Calculations on NbS2H (space group R3m) with rVV10 yield a mean atomic volume of 15.5 Å^3/atom.
With r2SCAN+rVV10, we obtain for TlAgSbTe3 (space group P21/m) a mean atomic volume of 31.2 Å^3/atom.